First-principles data

[DFT-r2SCAN] La3Y13O24 (No. 1): refractive index with the optical electric field at polar angle 82° from the z-axis and azimuthal angle −164° from the x-axis = 1.952, refractive index with the optical electric field at polar angle 82° from the z-axis and azimuthal angle −72° from the x-axis = 1.954, refractive index with the optical electric field at polar angle 12° from the z-axis and azimuthal angle 62° from the x-axis = 1.954